First-principles data

Crystal, Symmetry, Theory, Wavelength (dip in reflectance) [nm], Reflectance (dip in reflectance) [%]
La2TaIr4Si3, #115, r2SCAN, 590, 41
YIr2In7, #139, r2SCAN, 430, 45
Ca2Cu4GaSn3, #115, r2SCAN, 480, 39
Th2GeSe, #166, r²SCAN+rVV10, 730, 24
AcMg2Au, #63, r2SCAN, 690, 60
Hf3NiAu2Zn3, #189, r2SCAN, 520, 53
ScCu4ZnGa2, #166, r2SCAN, 500, 49
Sr2Cu4AlSi3, #115, r2SCAN, 440, 35